Calculated properties

Task: estimate the DFT-PBE result for K4CaTe3 (I4/mcm).
Answer: net magnetic moment 0.00 μB/formula unit

Task: estimate the B3LYP result for MoBr3 (Pmmn) (remark: it relaxed far from the starting structure; in its own antiferromagnetic order).
Answer: magnetic moment per formula unit 0.00 μB

Task: estimate the r²SCAN+rVV10 result for SnTe (Pnma).
Answer: total magnetic moment 0.00 μB/formula unit

Q: What does DFT-HSE06 give for orthorhombic CdInON (Pca2₁)?
A: The total spin moment is 0.00 μB/formula unit.